When Ni2V4O9 [Cc] is calculated with r²SCAN+U, the volume of the conventional unit cell is 592.2 Å³, the number of formula units Z is 4 and the volume per atom is 9.870 Å³.